Calculated properties

Within DFT (r2SCAN), Ir2Co7Fe (P-1) is found to have an electrons per atom (filled shells, Fe 3d) of 6.6, a band centre from the Fermi level (filled shells, Fe 3d) of -3.16 eV, an electrons per atom (filled shells, Co 3d) of 7.7, a band centre from the Fermi level (filled shells, Co 3d) of -2.88 eV, an electrons per atom (filled shells, Ir 5d) of 8.1 and a band centre from the Fermi level (filled shells, Ir 5d) of -3.72 eV.
Fe2CeBr8 (C2/m) was studied in r²SCAN+U+rVV10, where its electrons per atom (filled shells, Ce 5d) equals 2.0, its electrons per atom (filled shells, Ce 4f) equals 1.0, its band centre from the valence band top (filled shells, Ce 4f) equals -0.99 eV, its electrons per atom (filled shells, Fe 3d) equals 6.2, its band centre from the valence band top (filled shells, Fe 3d) equals -3.91 eV and its electrons per atom (filled shells, Br 4p) equals 5.4.
Within DFT (r2SCAN), Co4Sc4Ge7 (I4/mmm) is found to have an electrons per atom (filled shells, Sc 3d) of 2.0, a band centre from the Fermi level (filled shells, Sc 3d) of -2.05 eV, an electrons per atom (filled shells, Co 3d) of 8.0, a band centre from the Fermi level (filled shells, Co 3d) of -1.92 eV, an electrons per atom (filled shells, Ge 4s) of 1.4 and a band centre from the Fermi level (filled shells, Ge 4s) of -8.98 eV.
Within DFT (r2SCAN), CsZn2AsH2 (Cmcm) is found to have an electrons per atom (filled shells, As 4p) of 4.7, a band centre from the valence band top (filled shells, As 4p) of -1.32 eV, an electrons per atom (filled shells, H 1s) of 1.5 and a band centre from the valence band top (filled shells, H 1s) of -4.27 eV.
CeRu4Sb12 (Im-3) was studied in DFT (r2SCAN), where its electrons per atom (filled shells, Ce 5d) equals 2.0, its band centre from the Fermi level (filled shells, Ce 5d) equals -2.86 eV, its electrons per atom (filled shells, Ce 4f) equals 1.3, its band centre from the Fermi level (filled shells, Ce 4f) equals -0.55 eV, its electrons per atom (filled shells, Ru 4d) equals 7.6 and its band centre from the Fermi level (filled shells, Ru 4d) equals -1.94 eV.
Within r²SCAN+U, Mo2CaO4 (Fd-3m) is found to have an electrons per atom (filled shells, Mo 4d) of 4.1, a band centre from the valence band top (filled shells, Mo 4d) of -2.73 eV, an electrons per atom (filled shells, O 2p) of 5.1 and a band centre from the valence band top (filled shells, O 2p) of -3.84 eV.
YNi2Tl (Pmma) was studied in DFT (r2SCAN), where its electrons per atom (filled shells, Tl 6p) equals 2.3 and its band centre from the Fermi level (filled shells, Tl 6p) equals -2.73 eV.
Mo2Mn2NaO10H3 (C2/m) was studied in r²SCAN+U, where its electrons per atom (filled shells, Mn 3d) equals 5.1, its band centre from the valence band top (filled shells, Mn 3d) equals -2.43 eV, its electrons per atom (filled shells, Mo 4d) equals 3.4, its band centre from the valence band top (filled shells, Mo 4d) equals -5.37 eV, its electrons per atom (filled shells, O 2p) equals 4.9 and its band centre from the valence band top (filled shells, O 2p) equals -3.96 eV.
Within DFT (r2SCAN), Ga2In7Sr3 (Cmmm) is found to have an electrons per atom (filled shells, In 5s) of 1.2, a band centre from the Fermi level (filled shells, In 5s) of -5.29 eV, an electrons per atom (filled shells, In 5p) of 2.2, a band centre from the Fermi level (filled shells, In 5p) of -2.57 eV, an electrons per atom (filled shells, Ga 4s) of 1.2 and a band centre from the Fermi level (filled shells, Ga 4s) of -6.57 eV.
Within DFT (r2SCAN), YMgCo (Cmcm) is found to have an electrons per atom (filled shells, Y 4d) of 2.3, a band centre from the Fermi level (filled shells, Y 4d) of -1.84 eV, an electrons per atom (filled shells, Co 3d) of 7.9 and a band centre from the Fermi level (filled shells, Co 3d) of -2.20 eV.
LaTlCs2Br6 (P2_1/c) was studied in r²SCAN+rVV10, where its electrons per atom (filled shells, La 4f) equals 0.2, its band centre from the valence band top (filled shells, La 4f) equals -1.12 eV, its electrons per atom (filled shells, Br 4p) equals 5.5 and its band centre from the valence band top (filled shells, Br 4p) equals -1.43 eV.
Pt8PdW2 (C2/m) was studied in DFT (r2SCAN), where its electrons per atom (filled shells, W 5d) equals 4.8, its band centre from the Fermi level (filled shells, W 5d) equals -3.61 eV, its electrons per atom (filled shells, Pd 4d) equals 9.3, its band centre from the Fermi level (filled shells, Pd 4d) equals -2.75 eV, its electrons per atom (filled shells, Pt 5d) equals 8.9 and its band centre from the Fermi level (filled shells, Pt 5d) equals -3.79 eV.
Ti12PtIn3 (P4/mmm) was studied in DFT (r2SCAN), where its electrons per atom (filled shells, Ti 3d) equals 2.9, its band centre from the Fermi level (filled shells, Ti 3d) equals -1.48 eV, its electrons per atom (filled shells, Pt 5d) equals 8.8, its band centre from the Fermi level (filled shells, Pt 5d) equals -4.08 eV, its electrons per atom (filled shells, In 5s) equals 1.2 and its band centre from the Fermi level (filled shells, In 5s) equals -6.37 eV.
Within DFT (r2SCAN), V5MoCr6 (Cmmm) is found to have an electrons per atom (filled shells, V 3d) of 3.9, a band centre from the Fermi level (filled shells, V 3d) of -1.56 eV, an electrons per atom (filled shells, Mo 4d) of 5.3, a band centre from the Fermi level (filled shells, Mo 4d) of -2.53 eV, an electrons per atom (filled shells, Cr 3d) of 5.2 and a band centre from the Fermi level (filled shells, Cr 3d) of -1.65 eV.
Zr5Cu4Zn (P4/mmm) was studied in DFT (r2SCAN), where its electrons per atom (filled shells, Zr 4d) equals 3.3, its band centre from the Fermi level (filled shells, Zr 4d) equals -1.91 eV, its electrons per atom (filled shells, Cu 3d) equals 9.6, its band centre from the Fermi level (filled shells, Cu 3d) equals -3.33 eV, its electrons per atom (filled shells, Zn 3d) equals 9.9 and its band centre from the Fermi level (filled shells, Zn 3d) equals -7.25 eV.
Y3Co2B2N3 (I4/mmm) was studied in DFT (r2SCAN), where its electrons per atom (filled shells, Y 4d) equals 1.6, its band centre from the Fermi level (filled shells, Y 4d) equals -3.46 eV, its electrons per atom (filled shells, Co 3d) equals 7.9, its band centre from the Fermi level (filled shells, Co 3d) equals -1.83 eV, its electrons per atom (filled shells, B 2p) equals 2.3 and its band centre from the Fermi level (filled shells, B 2p) equals -4.17 eV.
Within DFT (r2SCAN), Sn3Rh2Ba3 (Cmcm) is found to have an electrons per atom (filled shells, Sn 5p) of 3.2 and a band centre from the Fermi level (filled shells, Sn 5p) of -2.03 eV.
W2CuDyO8 (P-1) was studied in DFT (r2SCAN), where its electrons per atom (filled shells, Dy 5d) equals 1.1, its band centre from the valence band top (filled shells, Dy 5d) equals -5.52 eV, its electrons per atom (filled shells, Cu 3d) equals 9.6, its band centre from the valence band top (filled shells, Cu 3d) equals -0.82 eV, its electrons per atom (filled shells, W 5d) equals 3.1 and its band centre from the valence band top (filled shells, W 5d) equals -6.46 eV.
Within DFT (r2SCAN), LaPS (Pnma) is found to have an electrons per atom (filled shells, La 5d) of 1.9, an electrons per atom (filled shells, La 4f) of 0.2, a band centre from the valence band top (filled shells, La 4f) of -1.99 eV, an electrons per atom (filled shells, P 3p) of 3.5, an electrons per atom (filled shells, S 3p) of 4.7 and a band centre from the valence band top (filled shells, S 3p) of -2.68 eV.
Within DFT (r2SCAN), Hf2ON2 (P1) is found to have an electrons per atom (filled shells, Hf 5d) of 1.9, a band centre from the valence band top (filled shells, Hf 5d) of -3.33 eV, an electrons per atom (filled shells, O 2p) of 5.0, a band centre from the valence band top (filled shells, O 2p) of -4.06 eV, an electrons per atom (filled shells, N 2p) of 4.2 and a band centre from the valence band top (filled shells, N 2p) of -2.18 eV.
Within DFT (r2SCAN), GaRh5Zr2 (Pbam) is found to have an electrons per atom (filled shells, Zr 4d) of 2.9, a band centre from the Fermi level (filled shells, Zr 4d) of -3.03 eV, an electrons per atom (filled shells, Rh 4d) of 8.3, a band centre from the Fermi level (filled shells, Rh 4d) of -2.57 eV, an electrons per atom (filled shells, Ga 4s) of 1.1 and a band centre from the Fermi level (filled shells, Ga 4s) of -7.28 eV.
Within DFT (r2SCAN), CrMnSb2 (P-3m1) is found to have an electrons per atom (filled shells, Sb 5p) of 3.8 and a band centre from the Fermi level (filled shells, Sb 5p) of -3.02 eV.
Cu3Bi4CaO12 (Im-3) was studied in r²SCAN+U, where its electrons per atom (filled shells, O 2p) equals 5.0 and its band centre from the Fermi level (filled shells, O 2p) equals -3.75 eV.
RbNa2Te4 (C2/c) was studied in r²SCAN+rVV10, where its electrons per atom (filled shells, Rb 4p) equals 6.0, its band centre from the Fermi level (filled shells, Rb 4p) equals -11.31 eV, its electrons per atom (filled shells, Te 5s) equals 1.9, its band centre from the Fermi level (filled shells, Te 5s) equals -10.66 eV, its electrons per atom (filled shells, Te 5p) equals 4.5 and its band centre from the Fermi level (filled shells, Te 5p) equals -2.16 eV.
Within DFT (r2SCAN), CsCl-type RuPu (Pm-3m) is found to have an electrons per atom (filled shells, Pu 6d) of 2.4, a band centre from the Fermi level (filled shells, Pu 6d) of -2.63 eV, an electrons per atom (filled shells, Pu 5f) of 5.2, a band centre from the Fermi level (filled shells, Pu 5f) of -1.40 eV, an electrons per atom (filled shells, Ru 4d) of 7.2 and a band centre from the Fermi level (filled shells, Ru 4d) of -2.39 eV.
HfMoCu (P4/nmm) was studied in DFT (r2SCAN), where its electrons per atom (filled shells, Hf 5d) equals 3.1, its band centre from the Fermi level (filled shells, Hf 5d) equals -2.45 eV, its electrons per atom (filled shells, Mo 4d) equals 5.3, its band centre from the Fermi level (filled shells, Mo 4d) equals -2.27 eV, its electrons per atom (filled shells, Cu 3d) equals 9.7 and its band centre from the Fermi level (filled shells, Cu 3d) equals -3.59 eV.
Zn9Y3Ge2 (Immm) was studied in DFT (r2SCAN), where its electrons per atom (filled shells, Y 4d) equals 2.7, its band centre from the Fermi level (filled shells, Y 4d) equals -2.19 eV, its electrons per atom (filled shells, Zn 3d) equals 10, its band centre from the Fermi level (filled shells, Zn 3d) equals -7.58 eV, its electrons per atom (filled shells, Ge 4s) equals 1.6 and its band centre from the Fermi level (filled shells, Ge 4s) equals -8.88 eV.
LaSO4Br (C2/m) was studied in DFT (r2SCAN), where its electrons per atom (filled shells, Br 4p) equals 5.4, its band centre from the valence band top (filled shells, Br 4p) equals -1.42 eV, its electrons per atom (filled shells, O 2p) equals 4.8 and its band centre from the valence band top (filled shells, O 2p) equals -4.59 eV.
Within DFT (r2SCAN), Ga6CuRuBa2 (R-3m) is found to have an electrons per atom (filled shells, Ga 4s) of 1.2, a band centre from the Fermi level (filled shells, Ga 4s) of -6.41 eV, an electrons per atom (filled shells, Ga 4p) of 2.3 and a band centre from the Fermi level (filled shells, Ga 4p) of -3.11 eV.
cubic AlLaO3 (Pm-3m) was studied in DFT (r2SCAN), where its electrons per atom (filled shells, La 5d) equals 1.1, its band centre from the valence band top (filled shells, La 5d) equals -2.64 eV, its electrons per atom (filled shells, La 4f) equals 0.2, its band centre from the valence band top (filled shells, La 4f) equals -1.63 eV, its electrons per atom (filled shells, Al 3p) equals 0.6 and its band centre from the valence band top (filled shells, Al 3p) equals -3.98 eV.
Ir3Re (P6_3/mmc) was studied in DFT (r2SCAN), where its electrons per atom (filled shells, Re 5d) equals 5.9, its band centre from the Fermi level (filled shells, Re 5d) equals -4.12 eV, its electrons per atom (filled shells, Ir 5d) equals 7.8 and its band centre from the Fermi level (filled shells, Ir 5d) equals -4.39 eV.
Within DFT (r2SCAN), CoFe2Hf3 (P4/mmm) is found to have an electrons per atom (filled shells, Hf 5d) of 3.2, a band centre from the Fermi level (filled shells, Hf 5d) of -2.48 eV, an electrons per atom (filled shells, Fe 3d) of 6.9, a band centre from the Fermi level (filled shells, Fe 3d) of -1.70 eV, an electrons per atom (filled shells, Co 3d) of 7.8 and a band centre from the Fermi level (filled shells, Co 3d) of -2.42 eV.